At the DFT-r2SCAN level, NbCo2Al3 in P4/mmm shows a shear modulus of 111 GPa, an elastic modulus of 272 GPa, a Poisson's ratio of 0.23, a D_calc of 6.15 g/cm³, a bulk modulus under hydrostatic loading of 166 GPa and an AU of 0.26.
At the DFT-r2SCAN level, ScZrB4 in Immm shows a shear modulus of 225 GPa, an elastic modulus of 504 GPa, a Poisson's ratio of 0.12, a D_calc of 4.88 g/cm³, a bulk modulus under hydrostatic loading of 220 GPa and an AU of 0.09.
At the r²SCAN+U level, Sr6BiFeB6O18 in R-3 shows a shear modulus of 44.2 GPa, an elastic modulus of 113 GPa, a Poisson's ratio of 0.28, a D_calc of 4.73 g/cm³, a bulk modulus under hydrostatic loading of 82.0 GPa and an AU of 0.23.
According to DFT-r2SCAN, Pd2CuAu2 in C2/m has a shear modulus of 37.0 GPa, an elastic modulus of 103 GPa, a Poisson's ratio of 0.40, a D_calc of 14.5 g/cm³, a bulk modulus under hydrostatic loading of 167 GPa and an AU of 3.4.
According to DFT-r2SCAN, GaPd2Sc in P63/mmc has a shear modulus of 35.9 GPa, an elastic modulus of 98.8 GPa, a Poisson's ratio of 0.38, a D_calc of 8.02 g/cm³, a bulk modulus under hydrostatic loading of 133 GPa and an AU of 0.15.
According to r²SCAN+rVV10, AlIn2As3 in I-4m2 has a shear modulus of 33 GPa and an elastic modulus of 85 GPa.
According to DFT-r2SCAN, AlWB in I41/amd has a shear modulus of 158 GPa and an elastic modulus of 389 GPa.
At the r²SCAN+rVV10 level, PdScAs in Pnma shows a shear modulus of 63 GPa and an elastic modulus of 163 GPa.
According to DFT-r2SCAN, Mo2V5 in C2/m has a shear modulus of 50.8 GPa, an elastic modulus of 141 GPa, a Poisson's ratio of 0.39, a D_calc of 7.63 g/cm³, a bulk modulus under hydrostatic loading of 214 GPa and an AU of 1.3.
According to r²SCAN+U, V3MoP6O24 in P1 has a shear modulus of 44.3 GPa, an elastic modulus of 107 GPa, a Poisson's ratio of 0.21, a D_calc of 3.11 g/cm³, a bulk modulus under hydrostatic loading of 61.3 GPa and an AU of 0.87.
At the DFT-r2SCAN level, ReMo2V in Immm shows a shear modulus of 139 GPa and an elastic modulus of 359 GPa.
At the r²SCAN+rVV10 level, FeCaC in P4/nmm shows a shear modulus of 40.4 GPa, an elastic modulus of 100 GPa, a Poisson's ratio of 0.24, a D_calc of 3.73 g/cm³, a bulk modulus under hydrostatic loading of 61.2 GPa and an AU of 2.3.
At the r²SCAN+rVV10 level, C5H6N2S in C2/c shows a shear modulus of 6.7 GPa, an elastic modulus of 17.4 GPa, a Poisson's ratio of 0.29, a D_calc of 1.50 g/cm³, a bulk modulus under hydrostatic loading of 13.0 GPa and an AU of 4.1.
According to DFT-r2SCAN, ScRh3Ga2 in P-3m1 has a shear modulus of 80.1 GPa, an elastic modulus of 211 GPa, a Poisson's ratio of 0.31, a D_calc of 9.50 g/cm³, a bulk modulus under hydrostatic loading of 190 GPa and an AU of 0.03.
According to DFT-r2SCAN, InPr2H2 in I4/mmm has a shear modulus of 28 GPa and an elastic modulus of 73 GPa.
According to DFT-r2SCAN, AlLiSi2N4 in Pc has a shear modulus of 132 GPa and an elastic modulus of 322 GPa.